DFT results

BaSrCu2Se2F2 (P4mm) was studied in r²SCAN+SOC, where its undoped Seebeck coefficient at 900 K in the density-of-states scattering model equals -948 uV/K.
NaCoPO4 (sodium cobalt phosphate) (P2_1/c) was studied in r²SCAN+U, where its density-of-states mass of conduction electrons equals 5.8 mₑ, its electron effective density of states (Nc) at 300 K equals 3.5e+20 cm^-3, its energy difference from the first conduction band to the next with the same spin equals 0.00 eV, its hole effective mass equals 23 mₑ, its hole DOS mass m_dh equals 17 mₑ and its effective density of states for holes at T = 300 K equals 1.7e+21 cm^-3.
AsGaInSb (Pmm2) was studied in DFT-HSE06, where its theoretical HOMO-LUMO gap equals 0.190 eV.
Within DFT-HSE06, Cl6Rb2Sr (C2/m) is found to have a theoretical direct gap E_g^dir of 4.22 eV and a bandgap calculated with spin–orbit coupling (SOC) of 4.17 eV.
hexagonal antiperovskite Ba3NSb was studied in r²SCAN+rVV10, where its E_above_hull equals 0.0 meV per atom, its cohesive energy equals 3.99 eV atom⁻¹, its ρ_calc equals 5.59 g/cm³ and its ΔE_f with SOC equals -1.133 eV atom⁻¹.
rock-salt calcium polonide was studied in r²SCAN+rVV10, where its splitting of the top two valence bands equals 0.00 eV.
InRe3S8W3 (R3) was studied in r²SCAN+rVV10, where its V/N equals 19 Å³ per atom.
Within r²SCAN+rVV10, C2H10Ce2F10N2 (C2/c) is found to have a N-site V_zz of 2.46 ×10²¹ V/m², a quadrupole asymmetry parameter for nitrogen of 0.19, a magnitude of C_Q(N) of 1.22 MHz, a highest-frequency N NQR line of 0.970 MHz, a Ce-site V_zz of -9.10 ×10²¹ V/m² and a quadrupole asymmetry parameter for cerium of 0.98.
H6IrNaPb (P3m1) was studied in DSH+SOC, where its theoretical E_g equals 3.2 eV.
Se2Te (R-3m) was studied in optB88-vdW, where its V/N equals 29 Å³ per atom.
Within r²SCAN+rVV10 and r²SCAN, AlLaTe2 (Pm) is found to have a Fröhlich polaron constant α of conduction electrons of 0.338, an E_b (electron polaron) of 7.1 meV, an electron polaron mass of 0.46 mₑ, a Fröhlich coupling constant α for holes of 0.232, a h⁺ polaron binding energy of 4.9 meV and a m* (hole polaron) of 0.18 mₑ.
NaGeAs3 (P21/m) was studied in r²SCAN+rVV10, where its E_above_hull equals 29 meV per atom, its cohesive energy equals 3.09 eV atom⁻¹ and its ρ_calc equals 4.41 g/cm³.